Computed values

hybrid DFT (HSE06) run on amorphous TeO2, holes trapped by the film itself (remark: this method missed its lab check; a learned potential made the glass) finished: 1σ site-to-site variation in the vertical trap level above EV, charge state change +2 to +1 = 0.18 eV, 1σ site-to-site variation in the vertical trap level above EV, charge state change +1 to 0 = 0.20 eV
hybrid DFT (HSE06) run on a-Na₂Si₂O₅, substitutional iron on the silicon site (remark: this method missed its lab check; a learned potential made the glass; HSE06 spreads holes too much in silica) finished: 1σ site-to-site variation in the vertical trap level above EV, charge state change +1 to 0 = 0.90 eV, 1σ site-to-site variation in the vertical trap level above EV, charge state change 0 to -1 = 0.66 eV, 1σ site-to-site variation in the vertical trap level above EV, charge state change -1 to 0 = 0.63 eV, 1σ site-to-site variation in the vertical trap level above EV, charge state change -2 to -1 = 0.20 eV